First-principles data

Task: estimate the PET-MAD-S 1.6 (machine-learned potential) result for MgSc3Pd2 in P4/mmm.
Answer: volume of the unit cell (Z = 1) 117.8 Å³